First-principles data

[r2SCAN+rVV10] Pr2C24Br5 (C2/m): conventional cell volume = 856.2 Å³, number of formula units Z = 2
[rigid-ion Morse (force field)] hexagonal SnO₂ (P6₂22): volume of the unit cell = 216.3 Å³, number of atoms in the cell = 9, volume per atom = 24.03 Å³
[LDA] zinc-blende CdTe (F-43m): volume of the unit cell = 265.0 Å³, number of atoms in the cell = 8
[r2SCAN+U] monoclinic La₄Cr₂O₄I₉ (C2/m): cell volume V = 1273 Å³, number of formula units Z = 2, volume per atom = 33.49 Å³
[r2SCAN] tetragonal La₂Pd₃CuIn₄ (P4̄m2): unit cell volume (10 atoms) = 227.0 Å³
[non-SCC DFTB (tight binding)] alpha-quartz SiO2 (P3221): unit cell volume = 110.6 Å³, number of atoms in the cell = 9
[r2SCAN] umangite (Cu₃Se₂): unit cell volume = 173.5 Å³, number of formula units Z = 2
[optB88-vdW] RuO2 (P42/mnm): unit cell volume = 64.32 Å³, number of atoms in the cell = 6
[optB86b-vdW+U] trigonal LaCeCu₂Si₂ (P3̄m1): volume of the conventional unit cell = 121.9 Å³, number of formula units Z = 1
[HSE06] hexagonal Ti₄GePN₂ (P6̄m2): unit cell volume (Z = 1) = 98.14 Å³
[SOGGA] delafossite CuAlO2 (R-3m): volume of the unit cell (hexagonal axes) = 118.4 Å³, number of formula units Z = 3, volume per atom = 9.867 Å³
[rVV10] C6H9N3Se2 (P21) (remark: doubtful): cell volume V (40 atoms) = 516.9 Å³
[r2SCAN] monoclinic CsBiO₂ (C2/c): unit-cell volume (16 atoms) = 393.0 Å³
[r2SCAN] triclinic Gd₃ScMo₆O₂₄ (P1): cell volume (Z = 1) = 455.9 Å³
[HSE06] CsKGeCl6 (F-43m): volume of the unit cell = 1074 Å³, number of formula units Z = 4
[r2SCAN] Ni3InN (P63/mmc): cell volume = 116.2 Å³, number of atoms in the cell = 10